## GaAs, doped with 10^15.8 cm⁻³ Zn, grown at 875 °C with anion share 0.5
Our DFT code (r2SCAN) results
remark: in holes, at the solubility limit
log10 of the doping limit per cm³: 20.65

## ZnTe grown at 600 °C (anion share 1) with Li at a doping level of 10^17.5 cm⁻³
VASP (PBEsol with hybrid band edges) results
remark: in holes, at the solubility limit
log10 of the doping limit per cm³: 17.84